crystal; space group; functional; result
In₄PAs₃; Pmm2; PET-OMat-S (machine-learned potential); "cell volume V 230.6 Å³; number of formula units Z 1"
IrPdNi₂Si₂; P4mm; OFR2; "unit-cell volume 73.68 Å³; number of atoms in the cell 6; volume per atom 12.28 Å³"
Ta₂NbAsP₂; Amm2; MACE-MPA-0 (machine-learned potential); "unit cell volume 193.2 Å³; number of formula units Z 2"
Na₂NiO₂; Cmc2₁; r2SCAN+rVV10; unit cell volume (20 atoms) 229.6 Å³